{"formula": "Ni5Be4Zn", "sg": "P4/mmm", "xc": "DFT (r2SCAN)", "compression modulus [GPa]": 191}
{"formula": "ZnInON", "sg": "Pmc21", "case": "at 600 K", "xc": "DFT (r2SCAN)", "cubic force at classical thermal amplitudes (% of harmonic)": 28, "percent 4-phonon contribution to τ⁻¹ of heat-carrying phonons": 16, "coherence contribution to lattice thermal conductivity in percent": 3}
{"formula": "MnPo", "sg": "F-43m", "xc": "HSE06+D3", "calculated E_gap [eV]": 2.25}
{"formula": "YNiCu11", "sg": "C2/m", "xc": "DFT (r2SCAN)", "unscreened plasma frequency [eV]": 4.99, "rms band velocity at the Fermi level [×10⁵ m/s]": 5.72, "ρλ [×10⁻¹⁶ Ω m²]": 11.9, "plasma frequency along the direction where it is lowest [eV]": 4.21, "ħω_p (max) [eV]": 5.41, "ρ × λ (best axis) [×10⁻¹⁶ Ω m²]": 10.5}
{"formula": "Zr5AuSb3", "sg": "P63/mcm, no. 193", "xc": "DFT (r2SCAN)", "mean atoms-in-molecules (AIM) basin volume for Zr [Å3]": 16.3, "mean atoms-in-molecules (AIM) basin volume for Au [Å3]": 23.6, "mean atoms-in-molecules (AIM) basin volume for Sb [Å3]": 29.6}
{"formula": "CuCo(SO4)2", "sg": "P21/c, no. 14", "xc": "r2SCAN+U", "number of electrons in occupied 2p states per O atom": 4.9, "normalized first moment of the occupied O 2p projected density of states about the VBM [eV]": -3.83}
{"formula": "C7H7NO3S", "sg": "P-1, no. 2", "xc": "r2SCAN+rVV10", "stiffness coefficient c11 [GPa]": 27.4, "stiffness coefficient c12 [GPa]": 11.0, "stiffness coefficient c13 [GPa]": 15.4, "stiffness coefficient c22 [GPa]": 22.1, "stiffness coefficient c23 [GPa]": 7.8, "stiffness coefficient c33 [GPa]": 33.0}
{"formula": "Ba2UO2(PO4)2", "sg": "C2/m", "case": "(100) surface, ending in O over Ba", "xc": "DFT (r2SCAN)", "surface formation energy [J m-2]": 0.51}
{"formula": "W2MoTe4Se2", "sg": "P3m1, no. 156", "xc": "r2SCAN+rVV10", "hole effective mass in the ab plane [m0]": 0.56}
{"formula": "ilmenite-type cadmium metagermanate", "case": "(0001) slab", "xc": "DFT (r2SCAN)", "surface formation energy [J m-2]": 0.74}
{"formula": "MgHf2Al3", "sg": "P63/mmc", "xc": "DFT (r2SCAN)", "bare Drude plasma energy [eV]": 3.04, "ħω of the lowest plasmon [eV]": 15.46, "fraction of incident sunlight absorbed by an opaque specimen [%]": 43, "daylight transmittance of a 10 nm film [%]": 17, "spectral width of the hyperbolic regime [eV]": 0.00, "mean imaginary dielectric constant ε₂ due to interband transitions at wavelengths of 800 to 2500 nm": 34}
{"formula": "YGaSiGe", "sg": "P4/mmm, no. 123", "case": "1 + 1 superlattice", "xc": "DFT-PBEsol", "average DOS within approximately ±0.4 eV of the Fermi level [states/eV per atom]": 0.390}
{"formula": "Ge4Te3Se", "sg": "R3m", "xc": "r2SCAN+rVV10", "cell volume per atom [Å^3/atom]": 26.4}
{"formula": "Rb3Mo10O30", "sg": "C2/m, no. 12", "xc": "r2SCAN+U", "theoretical density [g cm⁻³]": 4.43}
{"formula": "RuIr", "sg": "Pmmn, no. 59", "xc": "DFT (r2SCAN)", "nearest-neighbour Ru–Ir distance [Å]": 2.67, "shortest Ru–Ru distance [Å]": 2.67}
{"formula": "NbWSe4", "sg": "P-6m2, no. 187", "xc": "r2SCAN+rVV10", "shear modulus of elasticity [GPa]": 30.5, "elastic modulus [GPa]": 76.0, "Poisson's ratio": 0.24, "theoretical density [g cm⁻³]": 7.62, "inverse volume compressibility [GPa]": 39.1, "universal anisotropy index A^U": 4.6}